DFT results

Crystal, Symmetry, System, Method, Direction-averaged surface stress (tensile positive) [N/m]
(101) Fe5B3 surface, I4/mcm, "terminated by a half-occupied layer of B, with Fe, B and Fe beneath", r2SCAN, 2.7
(001) Cu2InGaSe4 surface, I-42m, "terminated by a half-occupied layer of Cu, with 2 Se beneath", r2SCAN, 0.1
(010) TlGaI4 surface, P21/c, "terminated by I (out of GaI), with I, I, Ga (out of GaI), I, Tl, Tl, I, GaI, I, I, I, I, GaI and I beneath", r²SCAN+rVV10, 0.0
(110) YZr2N3 surface, I4/mmm, "YZr2N3-terminated, with YZr2N3 beneath", r2SCAN, 3.0
ZnInGaO4, Cmcm, "(001) surface, ending in half a plane of InO2 over ZnGaO2", r2SCAN, 0.0
CoC8O4F4·4H2O, P-1, "(011) surface, ending in F over H", r²SCAN+U+rVV10, 0.5
(110) Ba5Mg2 surface, Ibam, "terminated by a half-occupied layer of Ba, with Mg beneath", r2SCAN, 0.0
(510) Cu5Zn2Ga2 surface, C2/m, "Ga-terminated, with Cu5Zn2 beneath", r2SCAN, 1.0
(021) Pd3Be surface, Cmcm, "Pd-terminated, with Pd and Be beneath", r2SCAN, 3.2
(001) La3Os surface, Pnma, "Os-terminated, with La beneath", r2SCAN, -0.2
(001) NbFe6Al5 surface, Immm, "Fe2Al2-terminated, with NbFe2Al beneath", r2SCAN, 0.9
Ba2Ni5Ge4, C2/m, "(20-1) surface, ending in Ni over Ba", r2SCAN, 0.7
(110) CuHg2AlTe4 surface, Pmn21, "Al-terminated, with Te beneath", r²SCAN+rVV10, 0.4
(001) BaAu surface, Pnma, "BaAu-terminated, with BaAu beneath", r2SCAN, 0.5
(11-20) MgCdSeS surface, R3m, "MgCdSeS-terminated, with MgCdSeS beneath", r²SCAN+rVV10, 0.3
(110) Au2HfIn surface, Fm-3m, "Au2HfIn-terminated, with Au2HfIn beneath", r2SCAN, 3.1
(010) LiNb10O18 surface, P21/c, "terminated by a half-occupied layer of O, with Nb, 2 Nb, 2 Nb, LiO8, 2 Nb, 2 Nb, Nb, 10 O and Nb beneath", r2SCAN, -0.4
(201) tetragonal Mg2CoH5 surface, -, "terminated by 2 H (out of CoH4), with a half-occupied layer of Mg2H2, CoH2 (out of CoH4) and 2 Mg beneath", r2SCAN, 0.4
(210) VCoSi surface, Pnma, "Si-terminated, with V beneath", r2SCAN, 1.5
(11-20) ordered CdTe0.2S0.8 surface, R3m, "Cd5TeS4-terminated, with Cd5TeS4 beneath", r²SCAN+rVV10, 0.3
(100) Hf2Al3 surface, Fdd2, "HfAl-terminated, with Al beneath", r2SCAN, 1.5
(0001) Co2Ni7 surface, P-31m, "terminated by 3 Ni, with Co2Ni beneath", r2SCAN, 2.4
(10-1) Tl2Te3 surface, C2/c, "Te-terminated, with Tl beneath", r²SCAN+rVV10, 0.1
MnPt4Zn3, I4/mmm, "(114) surface, ending in MnPt4Zn3 over MnPt4Zn3", r2SCAN, 2.9